crystal; space group; functional; result
Nb10Ge6C; P-31m; r²SCAN; "volume of the conventional unit cell (17 atoms) 271.0 Å³; volume per atom 15.94 Å³"
SnTaS2Se2; P3m1; rev-vdW-DF2; "unit cell volume 134.4 Å³; number of formula units Z 1"
α-NaMnO2; -; r²SCANh; "unit-cell volume 85.20 Å³; number of atoms in the cell 8"
VOBr; Pmmn; r²SCAN+rVV10; "cell volume V 107.3 Å³; number of atoms in the cell 6"
Hf4Zr; I4/m; BEEF-vdW; cell volume (10 atoms) 226.8 Å³
ThZnSiO; P4/nmm; HSE06; volume of the conventional unit cell (8 atoms) 136.2 Å³
Ga2Al3As5; C2; PBEsol; "conventional cell volume 455.5 Å³; number of formula units Z 2"
ScMgTiB6; P6/mmm; r²SCAN; conventional cell volume (Z = 2) 168.3 Å³
IrPb2; Fm-3m; PET-MAD-S 1.6 (machine-learned potential); "cell volume 293.1 Å³; number of formula units Z 4"
Mn4SnP10; R3m; PBE; unit cell volume (hexagonal axes, Z = 3) 822.1 Å³
Tl2Te2O5; P21/c; r²SCAN+rVV10; "cell volume (36 atoms) 644.8 Å³; volume per atom 17.91 Å³"
K2CaPbO4; P2/m; optB88-vdW; "unit cell volume 129.3 Å³; number of formula units Z 1; volume per atom 16.16 Å³"
Zr5W; C2/m; PET-MAD-S 1.6 (machine-learned potential); "unit cell volume 265.2 Å³; number of formula units Z 2"
Sb3Te2S; P-3m1; rev-vdW-DF2; "unit cell volume 361.4 Å³; number of atoms in the cell 12"
Ti2NbAl5; I4/mmm; r²SCAN; "cell volume V 253.5 Å³; number of formula units Z 2; volume per atom 15.84 Å³"
HfSnSi2O8; P2; SevenNet-l3i5 (machine-learned potential); unit-cell volume (12 atoms) 135.1 Å³